Calculated properties

Compound  Space group  Case  measured  Functional  Remark  Result
Cl6K3U  P21/c  -  -  HSE06  -  size of the largest magnetic moment inside any uranium atomic sphere 2.72 μB
interface of CdSe with MgSeTe (Te fraction 0.4375) on a (001) ZnTe substrate  -  -  -  HSE06 + spin-orbit coupling  -  conduction band step from CdSe to MgSe0.5625Te0.4375 1.427 eV; valence band step from MgSe0.5625Te0.4375 to CdSe 0.027 eV; calculated band gap Eg of CdSe 1.381 eV; calculated band gap Eg of MgSe0.5625Te0.4375 2.835 eV
NaBi(CO3)2  Pmc21  -  -  r2SCAN shifted to the HSE06 gap  -  refractive index n (λ → ∞) 1.85; electronic contribution to the dielectric constant 3.41; optical constant n at 589 nm 1.88; optical birefringence (λ → ∞) 0.175; birefringence (λ = 589 nm) 0.189; constringence 35
GeO6SiSn  P312  -  -  r2SCAN  -  mean Sn Bader volume 9.9 Å³; mean Ge Bader volume 5.8 Å³; mean Si Bader volume 2.5 Å³; mean O Bader volume 11.4 Å³
Pt3S8Ta2  Pbam  -  -  r2SCAN  -  rms atomic displacement of platinum per Cartesian direction at 0 K 0.031 Å; rms atomic displacement of tantalum per Cartesian direction at 0 K 0.030 Å; rms atomic displacement of sulfur per Cartesian direction at 0 K 0.046 Å
NpTe6Tl3U2  C2/m  -  -  r2SCAN+rVV10 shifted to the HSE06 gap  -  calculated absorption onset relative to the band gap 0.12 eV; direct absorption edge (α = 10 μm⁻¹) 1.14 eV; absorption coefficient at 589 nm from direct transitions 10 per μm; theoretical maximum power conversion efficiency of a 0.5 μm thick solar cell from direct absorption 28.5 %
ceria (ceric oxide)  -  under +1.5% shear between [001] and [110]  unstrained CeO2 (Fm-3m): refractive index 2.4; unstrained CeO2 (fluorite, Fm-3m): electronic permittivity 5.31  PBEsol+D4  -  lowest optical phonon frequency at Γ (imaginary shown as negative) 280.3 cm⁻¹; average electronic part of the relative permittivity 7.723; polarization-averaged long-wavelength refractive index 2.779
HfCu  P4/nmm  -  -  r2SCAN  -  DOS(EF) 0.54 per eV per atom
Ba3Co4Ge4  I-43m  -  -  r2SCAN  -  V/N 21 Å³/atom
Nb2O9Sr4  P63/m  small electron polaron  -  r2SCAN  -  E_trap 0.85 eV; Ec − Et 2.04 eV; lattice deformation energy 1.19 eV
Ag2CaTe2  P-3m1  electron carriers  -  r2SCAN + spin-orbit coupling  -  (S²σ/τ)_max at T = 300 K 1.6 ×10¹⁰ W/(m K² s); (S²σ/τ)_max at T = 600 K 4.4 ×10¹⁰ W/(m K² s); (S²σ/τ)_max at T = 900 K 13 ×10¹⁰ W/(m K² s)
LaRhZn  Pnma  -  -  r2SCAN  -  shear elastic modulus 27.3 GPa; modulus of elasticity in tension 74.2 GPa; Poisson ratio (ν) 0.36; theoretical density 8.25 g/cm^3; B 86.7 GPa; AU 0.44
NiO5Sr4  C2/m  -  -  r2SCAN+U  -  theoretical density 5.29 g/cm^3; energy above the lowest-energy combination of other phases 41 meV atom⁻¹
CeNp3Rb4S8  R-3m  -  -  r2SCAN+rVV10  -  total magnetic moment per atom 0.8 μB per atom
Cl6Na2RbTl3  C2/m  -  -  HSE06  -  calculated electronic band gap 4.2 eV
film of Fm-3m Na2O(110) on P-43m Cu3TaS4(110)  -  -  -  r2SCAN+rVV10 with HSE06 band edges  -  valence band step from Cu3TaS4 to Na2O -0.411 eV; conduction band step from Cu3TaS4 to Na2O 0.334 eV
La2Ni6AlSi  C2/m  -  -  r2SCAN  -  absolute value of the nuclear quadrupole coupling constant of aluminum 12.4 MHz; highest-frequency Al NQR line 3.64 MHz; electric field gradient (EFG) Vzz at silicon nuclei -3.02 ×10²¹ V/m²; silicon electric field gradient (EFG) asymmetry parameter 0.64
AgAuPt2  P4mm  -  -  r2SCAN  -  real permittivity ε′ at 633 nm -11; imaginary permittivity ε″ at 633 nm 19
H6MnO6Sr2  P21/c  -  -  r2SCAN+U  -  maximum sphere-projected spin moment 4.20 μB; average spin splitting within 1 eV below the valence band maximum 0.006 eV; avg. spin splitting (CBM to CBM + 1 eV) 0.026 eV; relative energy of the lowest-lying non-altermagnetic spin structure (lowest altermagnet taken as zero) 0.1 meV per magnetic atom
beta-NaFeO2-type lithium gallium disulfide  -  -  -  revPBE+D3  -  enthalpy of formation -1.1 eV per atom
MoPd  R-3m  -  -  PBEsol  -  enthalpy of formation 0.1 eV per atom
Fe2Pd7Pt2  P-1  -  -  r2SCAN  -  local magnetic moment on Fe 3.53 μB; local magnetic moment on Pt 0.42 μB
TaMnIr2  P4/mmm  -  -  r2SCAN  -  absolute local spin moment on Mn including SOC 3.45 μB
CGe3Si4  P3m1  -  -  HSE06  -  DOS near EF (about ±0.4 eV) 0.078 states/eV per atom
AgO4PdRh  Imma  electron carriers  -  r2SCAN + spin-orbit coupling  The undoped crystal's own electrons and holes change the coefficient by 10 μV/K or more up to 10¹⁸ per cm³ at 300 K, up to 10¹⁹ at 600 K and up to 10²⁰ at 900 K, and the second set's often at heavier doping and lower temperature too. Those values hang on the gap, and on giving electrons and holes the same relaxation time. r2SCAN usually makes a gap too narrow. HSE06 gives these bands a gap of 1.21 eV  S (300 K, doping 1e+18 cm⁻³) -406 μV/K; S (300 K, doping 1e+19 cm⁻³) -267 μV/K; S (300 K, doping 1e+20 cm⁻³) -141 μV/K; S (300 K, doping 1e+21 cm⁻³) -65 μV/K
Cs12F16HfSiTe2  R-3m  -  -  r2SCAN+rVV10  -  theoretical density 4.82 g/cm^3; energy above the lowest-energy combination of other phases 17 meV atom⁻¹; atomization energy per atom 4.26 eV per atom
SrPdGa6  P4/mmm  -  -  r2SCAN  -  worst-axis resistivity scaling figure of merit ρ0 × λ 34.3 ×10⁻¹⁶ Ω m²
Ca2MnBr6  R-3  -  -  HSE06  -  highest spin moment of any atom 4.567 μB
Cd4MnSe4Te  I-4  -  -  PBEsol  -  c44 20.68 GPa; highest spin moment of any atom 4.220 μB; Hill-averaged Poisson ratio 0.368; longitudinal acoustic velocity (polycrystalline average) 3.534 km/s; isotropic aggregate VS 1.617 km/s; Debye characteristic temperature from elastic data 178.1 K
(010)-oriented PdRu3Si3Zr2 surface  Amm2  film thickness 21.7 Å  -  r2SCAN+D3(BJ)  -  specific surface energy 2.8 J m⁻²
InIr2Nb2  P4/mbm  -  -  r2SCAN  -  spectral reflectance R(λ) at 450 nm 53 %; spectral reflectance R(λ) at 550 nm 56 %; spectral reflectance R(λ) at 633 nm 58 %; spectral reflectance R(λ) at 650 nm 58 %
Ti3TaNb4  Immm  -  -  r2SCAN  -  electric field gradient (EFG) Vzz at tantalum nuclei -1.18 ×10²¹ V/m²; tantalum electric field gradient (EFG) asymmetry parameter 0.56; absolute value of the nuclear quadrupole coupling constant of tantalum 90.2 MHz; highest-frequency Ta NQR line 18.7 MHz